First-principles data

Mg$_6$Ga$_2$N (Fm$\bar{3}$m)
functional: PET-OMat-S (machine-learned potential)
cell volume: 648.7 Å³
number of formula units Z: 4

magnesium telluride (MgTe) (Fm$\bar{3}$m)
functional: PBE+D3(BJ)
unit-cell volume (Z = 4): 202.6 Å³